DFT results

rVV10 gives C₁₂H₂₄MnN₆O₂S₄ (No. 14) a cell volume of 1019 Å³, a number of formula units Z of 2 and a volume per atom of 10.40 Å³.